Simulation summary

AcHgIO$_{6}$ (space group P312, trigonal); DFT (r2SCAN); shortest I–O distance: 1.89 angstrom; shortest Hg–O distance: 2.35 angstrom; shortest Ac–O distance: 2.54 angstrom
InSc$_{3}$ (space group Pm-3m, cubic); DFT (r2SCAN); d ln μ/d ln V of the magnetic moment μ: 0.14; bulk modulus under hydrostatic loading: 65.6 GPa
H (space group Pa-3, cubic); rVV10 (remark: doubtful: two programs disagree under rVV10); V/N: 9 Å³/atom
β-Ga$_{2}$O$_{3}$/β-Al$_{1.25}$In$_{0.5}$Ga$_{0.25}$O$_{3}$ heterostructure (substrate: β-Al$_{1.25}$In$_{0.5}$Ga$_{0.25}$O$_{3}$(010)); a dielectric-dependent hybrid with spin–orbit coupling; barrier height for electrons going from β-Ga$_{2}$O$_{3}$ to β-Al$_{1.25}$In$_{0.5}$Ga$_{0.25}$O$_{3}$: 0.444 eV; calculated band gap E$_{g}$ of β-Ga$_{2}$O$_{3}$: 5.001 eV; calculated band gap E$_{g}$ of β-Al$_{1.25}$In$_{0.5}$Ga$_{0.25}$O$_{3}$: 5.591 eV
BiCa$_{2}$F (space group P4/nmm, tetragonal); r2SCAN+rVV10; V/N: 24 Å³/atom
Nb$_{5}$Ta$_{2}$Ti (space group I4/mmm, tetragonal), in the TiTa$_{2}$W$_{5}$ lattice; mBEEF; mean density of states in a window of roughly ±0.2 eV centred on E$_{F}$: 1.307 states/eV per atom
Mg2Hg4Se3S3 (space group P1); PET-OMAD-S (machine-learned potential) (remark: without LO-TO splitting); highest optical phonon frequency at Γ: 346 cm^-1
MnTaZr$_{2}$ (space group Immm, orthorhombic); MACE-MPA-0 (machine-learned potential); Voigt–Reuss–Hill shear modulus: 40.84 GPa; aggregate Young's modulus Y (VRH): 111.2 GPa; Hill-averaged Poisson ratio: 0.362; longitudinal wave speed c$_{L}$ in a polycrystal: 4.431 km/s; S-wave velocity of the polycrystalline material: 2.061 km/s; Debye characteristic temperature from elastic data: 263.4 K